Calculated properties

At the PET-OMat-S (machine-learned potential) level, TiNi5 [Cmmm] shows a unit cell volume (12 atoms) of 136.6 Å³.